Within DFT (r2SCAN), a (001)-oriented CdTi surface (space group P4/nmm) (remark: on (001), nearest to Cd) is found to have a DFT-r2SCAN reaction barrier for H2O dissociation from the adsorbed molecular precursor of 1.06 eV, a H2O dissociation barrier starting from the gas-phase molecule at the r2SCAN level of 0.78 eV and a r²SCAN transition state energy for dissociative chemisorption of H2O of 0.784 eV.